{"compound": "LiTlOs2O8", "space_group": "C2/m", "method": "r2SCAN", "computed band gap with spin-orbit coupling [eV]": 0.00}
{"compound": "Ga0.75Al1.25O3", "space_group": "C2/m", "system": "random alloy", "method": "HSE06", "computed band gap with spin-orbit coupling [eV]": 5.44, "computed least direct gap [eV]": 5.65, "computed gap bowing [eV]": 1.00}
{"compound": "Y3HfSb4", "space_group": "P2/c", "method": "r2SCAN+rVV10", "computed band gap with spin-orbit coupling [eV]": 0.00}
{"compound": "NiPtZn2", "space_group": "Pmmn", "method": "r2SCAN", "computed band gap with spin-orbit coupling [eV]": 0.00}
{"compound": "AgAu2SnTe4", "space_group": "I-42m", "method": "r2SCAN+rVV10", "computed band gap with spin-orbit coupling [eV]": 0.00}
{"compound": "Ni8RhIr2", "space_group": "C2/m", "method": "r2SCAN", "computed band gap with spin-orbit coupling [eV]": 0.00}
{"compound": "Cu2CdGeTeSe3", "space_group": "I-42m", "system": "random solid solution", "method": "HSE06", "computed band gap with spin-orbit coupling [eV]": 0.72, "computed gap bowing [eV]": 0.23}
{"compound": "GeSiTe3", "space_group": "P-31m", "method": "r2SCAN+rVV10", "computed band gap with spin-orbit coupling [eV]": 0.00}